vdW-DF3-opt2 run on tetragonal YNi2B2C (space group I4/mmm) finished: bulk elastic modulus = 192 GPa [experiment: bulk modulus = 200 GPa (298 K, compression under pressure)]
r2SCAN run on tetragonal CdZnS2 (space group I-42d) finished: u_rms,∥c(Cd, 298 K) = 0.123 Å, root-mean-square displacement of cadmium perpendicular to the c axis at 298 K = 0.118 Å, u_rms,∥c(Zn, 298 K) = 0.108 Å, root-mean-square displacement of zinc perpendicular to the c axis at 298 K = 0.111 Å, u_rms,∥c(S, 298 K) = 0.101 Å, root-mean-square displacement of sulfur perpendicular to the c axis at 298 K = 0.100 Å
PBEsol run on orthorhombic La2NiZn (space group Amm2), (001) biaxial strain, ε = +1.5% finished: lowest optical phonon frequency at Γ (imaginary shown as negative) = 44.25 cm⁻¹
r2SCAN+rVV10 run on tetragonal LaFeP (space group P4/nmm) finished: Fe–P nearest-neighbor distance = 2.22 Å, La–P nearest-neighbor distance = 3.00 Å
r2SCAN+rVV10 run on MnSbSe4 (space group P2/m), at 300 K finished: cubic force at classical thermal amplitudes (% of harmonic) = 19, percent 4-phonon contribution to τ⁻¹ of heat-carrying phonons = 5, percentage of lattice thermal conductivity from wave-like tunnelling = 1
r2SCAN+rVV10 run on monoclinic K2HfSnTe4 (space group P2/m) finished: principal EFG component Vzz at the Hf site = -14.5 ×10²¹ V/m², Hf-site field-gradient asymmetry parameter = 0.06, Hf quadrupolar coupling magnitude = 1180 MHz, highest nuclear quadrupole resonance frequency of hafnium = 253 MHz, principal EFG component Vzz at the Sn site = 2.09 ×10²¹ V/m², Sn-site field-gradient asymmetry parameter = 0.21
r2SCAN+rVV10 run on Cs2NiFeS4 (space group Fddd) finished: valence-band separation Ev1 − Ev2 within the VBM spin channel = 0.00 eV
r2SCAN run on monoclinic Co2Ni5 (space group C2/c) finished: mass per unit volume = 9.23 g/cm^3, atomization energy per atom = 4.66 eV per atom, total density of states (TDOS) at EF = 1.10 per eV per atom
HSE06+D3 run on tetragonal AgInS2 finished: ΔEf = -0.5 eV per atom
r2SCAN+rVV10 run on monoclinic MgV8O20 (space group Pm) finished: ΔEf = -2.6 eV per atom
r2SCAN run on trigonal CaLaPt2Ga2 (space group P-3m1) finished: Pt–Ga nearest-neighbor distance = 2.55 Å, Ca–Ga nearest-neighbor distance = 3.12 Å, La–Pt nearest-neighbor distance = 3.23 Å
r2SCAN with spin–orbit coupling run on triclinic Bi3O5 (space group P-1), hole carriers (remark: The undoped crystal's own electrons and holes change the coefficient by 10 μV/K or more up to 10¹⁸ per cm³ at 900 K, and the second set's often at heavier doping and lower temperature too. Those values hang on the gap, and on giving electrons and holes the same relaxation time. r2SCAN usually makes a gap too narrow. HSE06 gives these bands a gap of 2.10 eV) finished: Seebeck coefficient S at T = 900 K and doping concentration 1e+18 cm⁻³ = 729 μV K⁻¹, Seebeck coefficient S at T = 900 K and doping concentration 1e+19 cm⁻³ = 558 μV K⁻¹, Seebeck coefficient S at T = 900 K and doping concentration 1e+20 cm⁻³ = 359 μV K⁻¹, Seebeck coefficient S at T = 900 K and doping concentration 1e+21 cm⁻³ = 157 μV K⁻¹
r2SCAN with HSE06 band edges run on Tb2Ti2O5S2 (space group I4/mmm), S on O's site, site 2a at 0 0 0, in the growth that favours it most finished: E_f(q = +2, EF = E_VBM) = 1.80 eV, E_f(q = 0, EF = E_VBM) = 1.26 eV
r2SCAN shifted to the HSE06 gap run on TaMnIrAl (space group F-43m) finished: zero-frequency electronic refractive index = 4.38, optical dielectric constant = 19.2, index of refraction at 589 nm = 5.46, threshold energy for direct absorption of 1 per micrometer = 1.81 eV, calculated absorption edge offset above Eg = 0.85 eV, threshold energy for direct absorption of 10 per micrometer = 2.19 eV
LDA run on hexagonal ScZr3 (space group P63/mmc) finished: magnetic moment = 0.0 μB per atom
LDA run on Sn2Si3Ge3 (space group Cm) finished: bulk elastic modulus = 72 GPa
r2SCAN run on orthorhombic LiCaP (space group Pnma) finished: bulk elastic modulus = 51 GPa
r2SCAN+rVV10 run on tetragonal SrGa2Se4 (space group I422) finished: Ga–Se nearest-neighbor distance = 2.42 Å, Sr–Se nearest-neighbor distance = 3.26 Å
r2SCAN run on triclinic Hf7ZrO16 (space group P1) finished: distance to the convex hull = 20 meV atom⁻¹, atomization energy per atom = 7.76 eV per atom, mass per unit volume = 9.90 g/cm^3, SOC-corrected formation energy = -3.770 eV per atom, cohesion energy calculated with SO coupling = 7.65 eV per atom
r2SCAN+U+rVV10 run on CsSn2VBr8 (space group P-1) finished: principal EFG component Vzz at the Cs site = 3.93 ×10²¹ V/m², Cs-site field-gradient asymmetry parameter = 0.95, Cs quadrupolar coupling magnitude = 0.326 MHz, highest nuclear quadrupole resonance frequency of cesium = 0.063 MHz, principal EFG component Vzz at the Sn site = -6.94 ×10²¹ V/m², Sn-site field-gradient asymmetry parameter = 0.17
r2SCAN run on HfZr3 (space group Pmmn) finished: hafnium 5d density of states at the Fermi energy per eV per hafnium atom = 0.60, zirconium 4d density of states at the Fermi energy per eV per zirconium atom = 0.67
rMS-RPBEl run on NpPd2Si2 (space group I4/mmm) (remark: not the ground state) finished: ΔEf = -0.5 eV per atom
HSE06 run on tetragonal NH4Cl (space group P4/nmm) finished: calculated VBM–CBM gap = 6.6 eV
HSE06 run on GaAl4P3As2 (space group R3m) finished: mean atomic volume = 21 Å³ per atom